Within r2SCAN with HSE06 band edges, N on O's site in Li4Ta3NbO12 (R3) (site 9b at 0.05 0.34 0.61, in the growth that favours it most) is found to have a formation energy with Fermi level at valence band top (charge +3) of -3.16 eV, a formation energy with Fermi level at valence band top (charge +2) of -1.54 eV, a formation energy with Fermi level at valence band top (charge 0) of 2.77 eV and a formation energy with Fermi level at valence band top (charge -1) of 4.72 eV. Within r2SCAN with HSE06 band edges, S on Ge's site in GeSiS4 (I-4) (in the growth that favours it most) is found to have a formation energy with Fermi level at valence band top (charge +2) of 0.72 eV, a formation energy with Fermi level at valence band top (charge +1) of 1.25 eV, a formation energy with Fermi level at valence band top (charge 0) of 2.46 eV, a formation energy with Fermi level at valence band top (charge -1) of 4.68 eV and a formation energy with Fermi level at valence band top (charge -2) of 7.37 eV. Within r2SCAN with HSE06 band edges, the C(O) defect in Ba3(VO)2(PO4)4 (No. 2) (2i site, fractional coordinates 0.05, 0.48, 0.13, in equilibrium with the competing phases the host would decompose into) (remark: further charges may be stable) is found to have a formation energy with Fermi level at valence band top (charge +1) of 3.60 eV. Within r2SCAN+rVV10 with HSE06 band edges, the Al(Sn) defect in Ag2SnTeS2 (No. 44) (at the defect's most favorable μ limit) is found to have a formation energy with Fermi level at valence band top (charge 0) of 1.16 eV and a formation energy with Fermi level at valence band top (charge -1) of 1.19 eV. Within r2SCAN+rVV10 with HSE06 band edges, F on Se's site in Mg2HgCdSe4 (I-42m) (in the growth that favours it most) is found to have a formation energy with Fermi level at valence band top (charge +1) of 0.23 eV, a formation energy with Fermi level at valence band top (charge 0) of 2.17 eV and a formation energy with Fermi level at valence band top (charge -1) of 3.17 eV. The Mg(In) defect in CdIn4As4Se (No. 160) (3a site, fractional coordinates 0, 0, 0.6, growth limit where the defect forms most readily) was studied in r2SCAN+rVV10 with HSE06 band edges, where its formation energy with Fermi level at valence band top (charge 0) equals 0.81 eV and its formation energy with Fermi level at valence band top (charge -1) equals 0.86 eV. Within r2SCAN+rVV10 with HSE06 band edges, Mg on Al's site in Sr2YAlTe5 (Cmc21) (in the growth that favours it most) is found to have a formation energy with Fermi level at valence band top (charge +1) of 0.66 eV, a formation energy with Fermi level at valence band top (charge 0) of 0.83 eV and a formation energy with Fermi level at valence band top (charge -1) of 1.00 eV. Within r2SCAN with HSE06 band edges, Pb on Bi's site in kyawthuite (BiSbO4) (C2/c) (in the growth that favours it most) is found to have a formation energy with Fermi level at valence band top (charge -1) of 2.83 eV. Within r2SCAN with HSE06 band edges, the Fe(Ga) defect in CdGa4As4S (No. 160) (3a site, fractional coordinates 0, 0, 0.6, growth limit where the defect forms most readily) is found to have a formation energy with Fermi level at valence band top (charge +1) of 1.73 eV, a formation energy with Fermi level at valence band top (charge 0) of 0.74 eV, a formation energy with Fermi level at valence band top (charge -1) of 1.26 eV and a formation energy with Fermi level at valence band top (charge -2) of 2.87 eV. Within r2SCAN with HSE06 band edges, Mg on Ho's site in HoCuS2 (Pnma) (in the growth that favours it most) (remark: further charges may be stable) is found to have a formation energy with Fermi level at valence band top (charge +1) of 1.87 eV and a formation energy with Fermi level at valence band top (charge -1) of 1.29 eV. The Cl(O) defect in BaMgO2 (No. 129) (2c site (0.25, 0.25, 0.66), most favorable growth conditions for this defect) was studied in r2SCAN with HSE06 band edges (remark: further charges may be stable), where its formation energy with Fermi level at valence band top (charge 0) equals 2.51 eV. Se vacancy in CaYCuTeSe2 (Cmcm) (in the growth that favours it most) was studied in r2SCAN+rVV10 with HSE06 band edges (remark: further charges may be stable), where its formation energy with Fermi level at valence band top (charge +2) equals 1.87 eV, its formation energy with Fermi level at valence band top (charge +1) equals 2.30 eV and its formation energy with Fermi level at valence band top (charge 0) equals 2.85 eV. Within r2SCAN with HSE06 band edges, F on O's site in CaBi4O9 (P2/c) (site 4g at 0.27 0.05 0.95, in equilibrium with the phases into which the crystal would decompose) (remark: further charges may be stable) is found to have a formation energy with Fermi level at valence band top (charge +1) of -0.37 eV and a formation energy with Fermi level at valence band top (charge -1) of 2.20 eV. Cu vacancy in ErCuS2 (Pnma) (in the growth that favours it most) was studied in r2SCAN with HSE06 band edges, where its formation energy with Fermi level at valence band top (charge 0) equals 1.04 eV and its formation energy with Fermi level at valence band top (charge -1) equals 1.09 eV. Li on Be's site in HgBeS2 (I-42d) (in the growth that favours it most) was studied in r2SCAN with HSE06 band edges (remark: further charges may be stable), where its formation energy with Fermi level at valence band top (charge +3) equals 0.10 eV, its formation energy with Fermi level at valence band top (charge +2) equals 1.13 eV, its formation energy with Fermi level at valence band top (charge +1) equals 0.84 eV and its formation energy with Fermi level at valence band top (charge -1) equals 1.49 eV. Within r2SCAN with HSE06 band edges, the Zn(Ge) defect in kesterite Ag2ZnGeS4 (No. 82) (at the defect's most favorable μ limit) is found to have a formation energy with Fermi level at valence band top (charge -2) of 3.46 eV.